Simulation summary

Crystal  Space group  System  lab value  Method  ΔE_f [eV atom⁻¹]
SrMg2Bi2  P-3m1  -  -  r²SCAN+rVV10  -0.8
CrNb₃S₆  P6₃22  -  -  DFT (PBE)  -1.1
V₃O₅  Cm  -  V3O5 (P2/c): formation enthalpy -1933 kJ/mol, or -2.5043 eV/atom (298 K)  r²SCAN+U  -2.5
NpRh₂As₂  I4/mmm  -  -  DFT (PBE)  -0.6
ordered Hf₀.₅Ti₀.₅Cl₂  Pmmn  -  -  r²SCAN+D4  -1.9
ThCH  C2/m  without spin polarization  -  DFT (r2SCAN)  -0.4
Na₂OsO₄  P6̄2m  -  -  DFT (r2SCAN)  -1.5
Mg₃BePo₄  P4̄3m  -  -  HSEsol  -0.6
NbPd  P4/mmm  -  -  DFT (r2SCAN)  -0.3
SrHgS₂  Pnnm  -  -  DFT (r2SCAN)  -1.4
NbRuSi  F4̄3m  -  -  DFT (PBEsol)  -0.3
CeW₂B₆  Immm  -  -  DFT (r2SCAN)  -0.5
Hf₃Pt  Pm3̄n  -  -  DFT (r2SCAN)  -0.6
OsOCl₄  I4  -  -  DFT (PBE)  -0.6
NaVP₂S₆  P2/c  -  -  DFT (r2SCAN)  -0.7
AgTaF6  R-3  -  -  DFT (r2SCAN)  -2.9